Calculated properties

| compound | space group | method | result |
|---|---|---|---|
| Zr3PtAl3Si2 | P-62m, no. 189 | HSE06 | unit cell volume 152.0 Å³; number of formula units Z 1; volume per atom 16.89 Å³ |
| LiCl | F-43m | PBE | unit cell volume 168.1 Å³; number of formula units Z 4 |